ZrNi2Cd3 (P6/mmm) by DFT-r2SCAN -> lowest optical phonon at the zone centre (negative if imaginary) -56.48 cm⁻¹
WMoSiGe3 (Cm), +0.5% [100] uniaxial strain by DFT-PBEsol -> lowest optical phonon at the zone centre (negative if imaginary) 125.0 cm⁻¹
V3Cu (Cmmm), external pressure of 5 GPa by PET-OMat-S (machine-learned potential) -> lowest optical phonon at the zone centre (negative if imaginary) 93.10 cm⁻¹
SnP3 (Pmm2) by DFT-r2SCAN -> lowest optical phonon at the zone centre (negative if imaginary) -261.1 cm⁻¹
Ge2SSe, two-dimensional crystal by DFT (LDA) -> lowest optical phonon at the zone centre (negative if imaginary) 79.22 cm⁻¹
Mg2Hg4Se5S (Cm), +1.5% biaxial strain in the (100) plane by DFT-HSE06 -> lowest optical phonon at the zone centre (negative if imaginary) 27.51 cm⁻¹
Lu4C2SSe (P-6m2) by PET-OMAD-S (machine-learned potential) -> lowest optical phonon at the zone centre (negative if imaginary) 50.16 cm⁻¹
Ir2CdAl (P4/mmm), on the lattice of Ir2ZnAl by DFT-HSE06 -> lowest optical phonon at the zone centre (negative if imaginary) 129.8 cm⁻¹
SrMgS2O8 (R-3), (0001) biaxial strain, ε = +1.5% by HISS -> lowest optical phonon at the zone centre (negative if imaginary) 82.20 cm⁻¹
CsRbLi4Br6 (C2/m) by PET-MAD-S 1.6 (machine-learned potential) -> lowest optical phonon at the zone centre (negative if imaginary) -26.39 cm⁻¹
In3Ga3Sb4As2 (P3m1) by DFT-PBEsol -> lowest optical phonon at the zone centre (negative if imaginary) 24.73 cm⁻¹, mean lattice thermal conductivity at 300 K 7.079 W/(m K), lattice thermal conductivity across the c axis at 300 K 7.961 W/(m K), mean lattice thermal conductivity at 300 K with a single isotope of each element 7.127 W/(m K)
Na2RbRhCl6 (R3) by DFT-HSE06 -> lowest optical phonon at the zone centre (negative if imaginary) 54.70 cm⁻¹
Zr2C (R-3m) by PET-OMAD-S (machine-learned potential) -> lowest optical phonon at the zone centre (negative if imaginary) 169.8 cm⁻¹
WPtNi2 (I-4m2) by EAM (force field) -> lowest optical phonon at the zone centre (negative if imaginary) 117.6 cm⁻¹
LiZn2ScO4 (I-42m) by DFT-PBEsol -> lowest optical phonon at the zone centre (negative if imaginary) 145.4 cm⁻¹, mean electronic relative permittivity 3.995, long-wavelength refractive index (mean over directions) 1.999, birefringence (extraordinary less ordinary index) 0.033
Sr2PdH4 (I4/mmm) by SOGGA11 -> lowest optical phonon at the zone centre (negative if imaginary) 87.60 cm⁻¹